First-principles data

Within r2SCAN with HSE06 band edges, an As-site vacancy (V_As) in rhombohedral AsGaSZn in #160 (remark: further charges may be stable) is found to have a luminescence band width at 300 K for capture of an electron by the defect with charge 0 of 0.33 eV. Within r2SCAN+rVV10 with HSE06 band edges, a Sn dopant on a Bi site (Sn_Bi) in orthorhombic Bi₂SSe₂ in #62 (4c (0.01, 0.25, 0.17)) (remark: further charges may be stable) is found to have a luminescence band width at 300 K for capture of an electron by the defect with charge 0 of 0.29 eV. A vanadium dopant on an In site in cubic Al₃As₄In in #215 was studied in r2SCAN with HSE06 band edges, where its emission FWHM at 300 K for hole capture in charge state -1 equals 0.22 eV. V on Cu's site in Cu2Al2Se3S in C2 was studied in r2SCAN with HSE06 band edges, where its emission FWHM at 300 K for hole capture in charge state 0 equals 0.38 eV. A Li dopant on a Ca site (Li_Ca) in double perovskite Ba₂CaO₆Te was studied in r2SCAN with HSE06 band edges (remark: further charges may be stable), where its luminescence band width at 300 K for capture of an electron by the defect with charge 0 equals 0.67 eV. Within r2SCAN with HSE06 band edges, a S-site vacancy (V_S) in PbFCl-type FNdS (remark: further charges may be stable) is found to have an emission FWHM at 300 K for hole capture in charge state +1 of 0.45 eV. Cu at an interstitial site (Cuᵢ) in rutile tin(IV) oxide in #136 was studied in DD-RSH-CAM, where its luminescence band width at 300 K for capture of an electron by the defect with charge +3 equals 0.73 eV. A Sb-site vacancy (V_Sb) in tetragonal Ba₂GeS₁₀Sb₄ in #135 (Wyckoff site 8h, x = 0.13, y = 0.41, z = 0) was studied in r2SCAN+rVV10 with HSE06 band edges (remark: further charges may be stable), where its luminescence band width at 300 K for capture of an electron by the defect with charge 0 equals 0.45 eV.